We ran LDA on nickel gallium sulfide (space group #12) and found that its largest on-site spin moment is 0.877 μB. When the Cs_Tm defect in TmCsS2 (space group #166) (in the growth that favours it most) is calculated with r2SCAN+rVV10 with HSE06 band edges (remark: further charges may be stable), the defect formation energy at the valence band maximum (q = -1) is 4.32 eV and the defect formation energy at the valence band maximum (q = -2) is 5.53 eV. We ran r²SCAN on a (110) slab of BiPd40Mg8Sb7 (space group #139) and found that its specific surface energy is 1.4 J/m^2. When a hole trapped by its own lattice distortion in sulvanite-type copper tantalum telluride is calculated with r2SCAN+rVV10 (remark: no self-trapped carrier was found), the E_ST is 0.00 eV.